r2SCAN meta-GGA gives Ta<sub>3</sub>Mn<sub>4</sub>Ga (P4/mmm) an interband ε<sub>2</sub> at 0.5 eV of 29, an interband ε<sub>2</sub> at 0.75 eV of 29, an interband ε<sub>2</sub> at 1 eV of 31, an interband ε<sub>2</sub> at 1.25 eV of 34, an interband ε<sub>2</sub> at 1.5 eV of 31 and an interband ε<sub>2</sub> at 2 eV of 29.